Calculated properties

- Fe1 Mo1 Pt2 in P4/mmm: LDA (remark: doubtful) magnetocrystalline anisotropy (positive for an easy axis) 0.070 meV/atom, magnetocrystalline anisotropy per volume (positive for an easy axis) 0.813 MJ/m³